Simulation summary

Crystal; Symmetry; Functional; Volume at 300 K with vibrations by r2SCAN [Å³ per atom]
orthorhombic Ta3GaC; Cmcm; r2SCAN, at 300 K with vibrations; 14.69
triclinic KEuMo2O8; P-1; r2SCAN, at 300 K with vibrations; 14.76